Simulation summary

Crystal & Space group & Theory & Surface energy of the lowest termination of the easiest face [J/m²] \\
\hline
Au5MgBa3 & P-62m, #189 & r2SCAN & 0.50 \\
Ga4Mn & Im-3m, #229 & r2SCAN+rVV10 & 1.14 \\